Q: What does r²SCAN+U give for CrO₇TaTb₂ (P4₁22)?
A: The bulk modulus is 193 GPa.

Task: estimate the DFT (r2SCAN) result for Ir₂PtV (Ama2).
Answer: shear modulus 161 GPa, Young's modulus 414 GPa, Poisson ratio 0.29, density 18.7 g/cm³, hydrostatic bulk modulus 323 GPa and universal anisotropy index 0.15

Q: What does DFT (r2SCAN) give for a neutral Va_Mo center in AlMoPd₆ (P4/mmm) (32-atom cell, μi = μi(pure element)) (remark: doubtful: it includes the strain energy of another functional's geometry)?
A: The formation energy is -0.06 eV.

Task: estimate the HSE06 + spin-orbit coupling result for negative charge carriers (e⁻) in antifluorite GeMg₂ (Fm3̄m).
Answer: Seebeck coefficient at 900 K (doping 1e+18 per cm³) -80 μV/K, Seebeck coefficient at 900 K (doping 1e+19 per cm³) -260 μV/K, Seebeck coefficient at 900 K (doping 1e+20 per cm³) -206 μV/K and Seebeck coefficient at 900 K (doping 1e+21 per cm³) -93 μV/K

Q: What does DFT (r2SCAN) give for a (011)-oriented surface of In₂Mg₅Sc (Amm2) (outermost layer 2 Mg, subsurface MgIn and, on the other side, outermost layer ScMg, subsurface MgIn)?
A: The mean surface energy is 0.82 J/m² and the mean tensile surface stress averaged over directions is 0.9 N/m.

Task: estimate the v2-sregTM result for BaSiZn (P6₃/mmc).
Answer: density of states within about 0.4 eV of the Fermi level 0.388 states/eV per atom

Q: What does diffusion Monte Carlo on cohesion (with LDA's fixed nodes) give for B6S (Pmna)?
A: The cohesive energy by diffusion Monte Carlo is 5.92 eV per atom.

Q: What does DFT (r2SCAN) give for cubic CdIn₂S₄?
A: The specific heat at 300 K is 0.346 J/(g K).

Task: estimate the DFT (r2SCAN) result for BaCoH₆K (F4̄3m).
Answer: mean Bader basin volume (K) 19.6 Å³, mean Bader basin volume (Ba) 27.2 Å³, mean Bader basin volume (Co) 11.1 Å³ and mean Bader basin volume (H) 10.1 Å³

Q: What does DFT (r2SCAN) give for Al₂FeIr (P4/mmm)?
A: The unscreened plasma energy of free electrons is 3.25 eV, the least unscreened plasma energy over polarisations is 3.06 eV, the lowest plasmon is 22.02 eV, the plasmonic quality −ε1/ε2 at 633 nm is 0.00, the sunlight absorbed by an opaque piece is 49 % and the daylight through a 10 nm film is 30 %.

Q: What does r²SCAN + spin-orbit coupling give for negative charge carriers (e⁻) in AgCuTe₃Zr (C2/m) (remark: The undoped crystal's own electrons and holes change the coefficient by 10 μV/K or more up to 10¹⁸ per cm³ at 300 K, up to 10¹⁹ at 600 K and up to 10²⁰ at 900 K, and the second set's often at heavier doping and lower temperature too. Those values, of which some even have their sign reversed, hang on the gap, and on giving electrons and holes the same relaxation time. r2SCAN usually makes a gap too narrow. HSE06 gives these bands a gap of 0.54 eV)?
A: The Seebeck coefficient at 300 K (doping 1e+18 per cm³) is -526 μV/K, the Seebeck coefficient at 300 K (doping 1e+19 per cm³) is -390 μV/K, the Seebeck coefficient at 300 K (doping 1e+20 per cm³) is -190 μV/K and the Seebeck coefficient at 300 K (doping 1e+21 per cm³) is -21 μV/K.

Q: What does an optimally tuned hybrid give for monoclinic NiP₂ (at the r2SCAN geometry)?
A: The calculated least direct gap is 0.81 eV.
As measured, it has an optical gap of 0.73 eV (298 K).

Q: What does DFT (r2SCAN) give for Cu2Mg11O13 (C2/m)?
A: The elastic constant (C11) is 327 GPa, the elastic constant (C12) is 107 GPa, the elastic constant (C13) is 53.0 GPa, the elastic constant (C22) is 315 GPa, the elastic constant (C23) is 103 GPa and the elastic constant (C33) is 308 GPa.

Q: What does r²SCAN + spin-orbit coupling give for O₄PbPt (C2/m)?
A: The valence spin splitting is 0.00 meV, the valence spin splitting coefficient α is 0.00 eV Å, the conduction spin splitting is 0.00 meV and the conduction spin splitting coefficient α is 0.00 eV Å.

Task: estimate the r²SCAN+rVV10 result for Cu2HgI4 (P-42m).
Answer: mean Bader basin volume (Cu) 16.7 Å³, mean Bader basin volume (Hg) 27.8 Å³ and mean Bader basin volume (I) 41.5 Å³

Task: estimate the DFT (r2SCAN) result for B₉Ba₃O₁₈Sc (P6₃/m).
Answer: gap slope with pressure -4.2 meV/GPa, calculated gap slope with log volume 0.22 eV, calculated least direct gap slope with log volume 0.21 eV and hydrostatic bulk modulus 53.8 GPa